1. PdCu5Au2 [I4/mmm, No. 139]: DFT-r2SCAN abs. cross section per particle volume (small sphere in water, 400–700 nm) 23 μm²/μm³, abs. cross section per particle volume (small sphere in water, 700–1350 nm) 3.6 μm²/μm³